Simulation summary

r²SCAN predicts that GaTi5Se8 in P1, triclinic has a convex hull distance ΔE_hull of 53 meV/atom, a cohesive energy of 4.53 eV atom⁻¹, a total DOS at the Fermi energy of 0.34 per eV per atom, an unrenormalised electronic heat capacity coefficient of 11.3 mJ/(mol K²) and a calculated density of 5.15 g/cm^3.